First-principles data

Formula, Space group, Method, Result
K2ZnGeBr6, R3, r²SCAN+rVV10, effective hole mass parallel to the ab plane 5.0 m₀; mh* (∥ c) 1.5 m₀
full-Heusler Sr2AuBi, -, PET-OMat-S (machine-learned potential), E_form -0.85 eV/atom